Simulation summary

HSE run on PaBrCl4 (Pnnm) finished: calculated minimum direct energy gap = 3.92 eV, calculated SOC-corrected band gap = 3.65 eV, calculated direct band gap with SOC = 3.66 eV
r²SCAN+U shifted to the HSE06 gap run on AcCr(PO₄)₂ (P3̄, No. 147) finished: optical absorption edge at 1 μm⁻¹ (direct transitions only) = 5.49 eV, calculated absorption onset energy minus bandgap = 0.11 eV, optical absorption edge at 10 μm⁻¹ (direct transitions only) = 6.52 eV, coefficient of direct absorption for 589 nm light = 0.00 per μm, theoretical maximum power conversion efficiency of a 0.5 μm thick solar cell from direct absorption = 0.0 %
r²SCAN+rVV10 run on ammonium metaarsenite (P2₁/c, No. 14) finished: slope of Eg versus pressure = 14.0 meV/GPa, calculated bandgap volume deformation potential αV = -0.31 eV, calculated hydrostatic deformation potential of the lowest direct gap (dE/d ln V) = 0.53 eV, bulk modulus = 22.0 GPa
r²SCAN run on LaRhIn(112̄1) surface (P6̄2m, No. 189), outermost layer 2 Rh, subsurface 2 La and, on the other side, outermost layer RhIn, subsurface La finished: mean specific surface energy = 0.96 J/m², directionally averaged mean tensile surface stress f = 1.1 N/m
LDA run on CdSiN₂ (Pna2₁, No. 33) (remark: doubtful: it includes the strain energy of another functional's geometry) finished: enthalpy of formation = -0.86 eV atom⁻¹
r²SCAN+rVV10 run on CsK₃LaBi₃S₈ (R3̄m, No. 166) finished: enthalpy of formation = -1.24 eV atom⁻¹
r²SCAN+rVV10 run on cubic LaMg(100) grown on tetragonal ZrSiSe(001) finished: work of separation = 1.60 J/m², shortest nearest-neighbor distance across the interface = 2.93 Å, contact potential difference = -2.39 eV
r²SCAN run on Ta4GaC2P (P-6m2) finished: imaginary part of the interband dielectric function at 0.5 eV = 57, imaginary part of the interband dielectric function at 0.75 eV = 50, imaginary part of the interband dielectric function at 1 eV = 30, imaginary part of the interband dielectric function at 1.25 eV = 23, imaginary part of the interband dielectric function at 1.5 eV = 25, imaginary part of the interband dielectric function at 2 eV = 18
r²SCAN+rVV10 run on LiCdSBr (P3m1, No. 156) finished: average Bader charge of Li = 0.89 e, average Bader charge of Cd = 0.95 e, average Bader charge of S = -1.04 e, average Bader charge of Br = -0.80 e
r²SCAN run on D0c Pt₃Al(001) surface, outermost layer PtAl, subsurface 2 Pt and, on the other side, outermost layer 2 Pt, subsurface PtAl finished: mean specific surface energy = 2.07 J/m², directionally averaged mean tensile surface stress f = 2.9 N/m
HSE run on gamma-boron, interstitial lithium atom finished: E(1+/0) - E_VBM = 2.17 eV, E_CBM - E(1+/0) = 0.04 eV
r²SCAN run on aluminum arsenate (I4̄, No. 82) finished: energy above the hull (EAH) = 13 meV/atom, E_coh per atom = 5.13 eV atom⁻¹, mass per unit volume = 2.82 g/cm^3 [measured: AlAsO4 (P3121): density 3.25 g/cm³]
r²SCAN run on PrCo₂B₂C (I4/mmm, No. 139) (remark: 4f moments left out) finished: log-log slope of magnetic moment versus volume = 2.34, bulk modulus = 170 GPa
GGA-PBEsol run on LaCuO3 (R-3c), Zr substituting for Cu, 1 in 8 finished: ΔE_sub = -7.63 eV
HSE06 + spin-orbit coupling run on BaSr2(PO4)2 (R-3m), electrons finished: peak τ-scaled power factor σS²/τ at room temperature under the constraint abs(S) ≥ 100 μV K⁻¹ = 11 ×10¹⁰ W/(m K² s)
r²SCAN+rVV10 run on Ta₂PdTe₅ (Cmcm, No. 63) finished: enthalpy of formation = -0.42 eV atom⁻¹
r²SCAN run on PbZrS₃ (Pnma, No. 62) finished: Fröhlich coupling constant α for electrons = 2.43, polaron binding energy for electrons = 69 meV, Fröhlich α (holes) = 2.15, stabilisation energy of the hole polaron = 63 meV, average LO phonon energy = 29 meV
r²SCAN run on Y₄CuIn₃ (P4/mmm, No. 123) finished: per-atom electron population of the occupied In(5p) states = 2.3, normalized first moment of the occupied In 5p projected density of states about EF = -2.16 eV
r²SCAN+U shifted to the HSE06 gap run on MgMn₂(PO₄)₂F₂ (P1, No. 1) finished: RI at 589 nm (vibration direction 34° from b) = 1.72, principal refractive index at 589 nm (axis inclined 18° to c) = 1.79, refractive index at 589 nm in a direction 21° from the a axis = 1.86
r²SCAN run on Ti₂Co₁₂P₇ (P6̄, No. 174) finished: incompressibility = 232 GPa
r²SCAN run on Ti4FeCo (Cmmm) finished: elastic constant C44 = 73.1 GPa, elastic constant C55 = 96.4 GPa, elastic constant C66 = 72.3 GPa
HSE run on Ca₂Bi₂Se₅ (P3̄m1, No. 164) finished: ion-clamped dielectric constant = 8.92, refractive index (RI) = 2.99, birefringence δ = 0.514, below-gap reflectance = 0.248, clamped-ion polarisability = 43.2 Å³ per formula unit
r²SCAN run on monoclinic gallium telluride (C2/m, No. 12) finished: enthalpy of formation = -0.44 eV atom⁻¹ [measured: formation enthalpy -78 kJ/mol (298 K, calorimetry)]
r²SCAN+rVV10 shifted to the HSE06 gap run on C₁₁H₁₈Cl₃N₂NbO₂ (P1̄, No. 2) finished: refractive index n (λ → ∞) = 1.82, ion-clamped dielectric constant = 3.30, refractive index at 589 nm = 1.89, double refraction at long wavelengths = 0.344, birefringence Δn at 589 nm = 0.437, optical absorption edge at 1 μm⁻¹ (direct transitions only) = 3.65 eV